WTa3Te8 (space group P-6m2) (pressure: 4 GPa) was studied in r2SCAN+rVV10, where its mean atomic volume equals 25 Å3/atom.